V3Fe4 (R-3) | r2SCAN | V 3d projected DOS at the Fermi level (states/eV per V atom) 0.71 | Fe 3d projected DOS at the Fermi level (states/eV per Fe atom) 0.43
Pr2Pd2In (P4/mbm) | r2SCAN | Pr 5d projected DOS at the Fermi level (states/eV per Pr atom) 0.74 | Pd 4d projected DOS at the Fermi level (states/eV per Pd atom) 0.14 | In 5s projected DOS at the Fermi level (states/eV per In atom) 0.038 | In 5p projected DOS at the Fermi level (states/eV per In atom) 0.67
Ba2Au4GaSn3 (P-4m2) | r2SCAN | Ba 5d projected DOS at the Fermi level (states/eV per Ba atom) 0.52 | Au 5d projected DOS at the Fermi level (states/eV per Au atom) 0.11 | Ga 4s projected DOS at the Fermi level (states/eV per Ga atom) 0.12 | Ga 4p projected DOS at the Fermi level (states/eV per Ga atom) 0.52 | Sn 5s projected DOS at the Fermi level (states/eV per Sn atom) 0.046 | Sn 5p projected DOS at the Fermi level (states/eV per Sn atom) 0.56
La2Rh4ZnGe3 (P-4m2) | r2SCAN | La 5d projected DOS at the Fermi level (states/eV per La atom) 0.88 | La 4f projected DOS at the Fermi level (states/eV per La atom) 0.11 | Rh 4d projected DOS at the Fermi level (states/eV per Rh atom) 0.53 | Zn 3d projected DOS at the Fermi level (states/eV per Zn atom) 0.018 | Ge 4s projected DOS at the Fermi level (states/eV per Ge atom) 0.042 | Ge 4p projected DOS at the Fermi level (states/eV per Ge atom) 0.56
BaSrZn2Ge2 (P-3m1) | r2SCAN | Ba 5d projected DOS at the Fermi level (states/eV per Ba atom) 0.44 | Sr 4d projected DOS at the Fermi level (states/eV per Sr atom) 0.16 | Zn 3d projected DOS at the Fermi level (states/eV per Zn atom) 0.005 | Ge 4s projected DOS at the Fermi level (states/eV per Ge atom) 0.002 | Ge 4p projected DOS at the Fermi level (states/eV per Ge atom) 0.14
Mn2FeAl (Pmm2) | r2SCAN | Mn 3d projected DOS at the Fermi level (states/eV per Mn atom) 0.38 | Fe 3d projected DOS at the Fermi level (states/eV per Fe atom) 0.78 | Al 3p projected DOS at the Fermi level (states/eV per Al atom) 0.18
CaMg6In6 (Immm) | r2SCAN | Ca 3d projected DOS at the Fermi level (states/eV per Ca atom) 0.31 | In 5s projected DOS at the Fermi level (states/eV per In atom) 0.089 | In 5p projected DOS at the Fermi level (states/eV per In atom) 0.40
Rh6Sn3B2Bi2 (P-62m) | r2SCAN | Rh 4d projected DOS at the Fermi level (states/eV per Rh atom) 0.48 | Sn 5s projected DOS at the Fermi level (states/eV per Sn atom) 0.064 | Sn 5p projected DOS at the Fermi level (states/eV per Sn atom) 0.25 | B 2p projected DOS at the Fermi level (states/eV per B atom) 0.12 | Bi 6s projected DOS at the Fermi level (states/eV per Bi atom) 0.078 | Bi 6p projected DOS at the Fermi level (states/eV per Bi atom) 0.35